| formula | space group | case | method | result |
|---|---|---|---|---|
| monoclinic Cs₂Ce₂SnSe₆ | C2/m, No. 12 | tin-119 Mössbauer spectra | r²SCAN+rVV10 | Sn IS vs. CaSnO₃ or SnO₂ 3.70 mm/s; ΔEQ(Sn) 0.12 mm/s; tin electric field gradient (Vzz) -1.47 ×10²¹ V/m²; Sn quadrupolar asymmetry parameter ηQ 0.35 |
| Au5In4Sn | I4/m | 119Sn Mössbauer spectrum | r²SCAN | Sn IS vs. CaSnO₃ or SnO₂ 2.35 mm/s |
| rhombohedral La₂Mg₁₆Sn | R3m, No. 160 | tin-119 Mössbauer spectra | r²SCAN | Sn IS vs. CaSnO₃ or SnO₂ 2.10 mm/s; ΔEQ(Sn) 1.00 mm/s; tin electric field gradient (Vzz) -12.0 ×10²¹ V/m²; Sn quadrupolar asymmetry parameter ηQ 0.00 |
| Ti10Sn3Bi3 | P-62m | 119Sn Mössbauer spectrum | r²SCAN | Sn IS vs. CaSnO₃ or SnO₂ 1.71 mm/s; ΔEQ(Sn) -1.23 mm/s; tin electric field gradient (Vzz) 13.7 ×10²¹ V/m²; Sn quadrupolar asymmetry parameter ηQ 0.71 |